Computed values

monoclinic ZrSnS2Se2 (space group Pm) by MACE-MPA-0+D3(BJ) (machine-learned potential) => unit cell volume (Z = 1) 144.1 Å³
SrSiF6 (space group R-3) by optPBE-vdW => unit cell volume (hexagonal axes) 331.5 Å³, number of atoms in the cell 24
Zr2AlC MAX phase (space group P63/mmc) by DFT (PBEsol) => unit cell volume (Z = 2) 135.9 Å³
half-Heusler ScPdSb (space group F-43m) by r2SCAN+rVV10 => unit cell volume (Z = 4) 252.4 Å³
rhombohedral Ba2IrAu (space group R3m) by DFT-LDA => unit cell volume (hexagonal axes) 413.5 Å³, number of atoms in the cell 12
rhombohedral Ba4Pd4Li3AgZn4 (space group R3m) by BEEF-vdW => unit cell volume (hexagonal axes) 1235 Å³, number of formula units Z 3
orthorhombic Co2Pt (space group Cmcm) by r2SCAN meta-GGA => unit cell volume (Z = 4) 150.1 Å³, volume per atom 12.51 Å³
tetragonal SrCaMoWO8 (space group I-4) by DFT (PBE) => unit cell volume 345.4 Å³, number of atoms in the cell 24
rock-salt MgSe by r2SCAN meta-GGA => unit cell volume (8 atoms) 163.1 Å³
tetragonal MnFe2IrB2 (space group I41md) by r2SCAN meta-GGA => unit cell volume 242.4 Å³, number of atoms in the cell 24
tetragonal Cu2MnCl4 (space group I-4) by r2SCAN+U => unit cell volume (14 atoms) 364.6 Å³
orthorhombic Mg3AuZn (space group Imma) by r2SCAN meta-GGA => unit cell volume (40 atoms) 803.2 Å³
monoclinic Na4SrSi2Te6 (space group C2) by r2SCAN+rVV10 => unit cell volume (26 atoms) 807.0 Å³
cubic RuRhAlSi (space group F-43m) by DFT (PBEsol) => unit cell volume 202.8 Å³, number of atoms in the cell 16
monoclinic BiSbSeTe2 (space group Cm) by PET-MAD-S 1.6+D3(BJ) (machine-learned potential) => unit cell volume (20 atoms) 636.4 Å³
cubic ZrRuNiAl (space group F-43m) by HSE06 hybrid DFT => unit cell volume (Z = 4) 235.1 Å³
Ga4As3N (space group P-43m) by DFT (PBE) => unit cell volume 162.1 Å³, number of formula units Z 1
triclinic Hf2ZrPtS8 (space group P-1) by PBE+D3(BJ) => unit cell volume (Z = 1) 249.6 Å³, volume per atom 20.80 Å³
rhombohedral Lu2Te3 (space group R-3) by HSE06 hybrid DFT => unit cell volume (hexagonal axes, Z = 6) 1029 Å³, volume per atom 34.30 Å³
tetragonal HoCoBS (space group P4/nmm) by DFT (PBE) => unit cell volume (8 atoms) 116.4 Å³
rhombohedral InSbTe3 (space group R3m) by r2SCAN+rVV10 => unit cell volume (hexagonal axes, 15 atoms) 481.8 Å³
Y2SO6 (space group I-42m) by rMS-RPBEl => unit cell volume 234.7 Å³, number of atoms in the cell 18
hexagonal Y2Tl (space group P63/mmc) by r2SCAN+rVV10 => unit cell volume (6 atoms) 167.5 Å³, volume per atom 27.91 Å³
cubic Kr (space group Im-3m) by DFT-LDA => unit cell volume (2 atoms) 77.23 Å³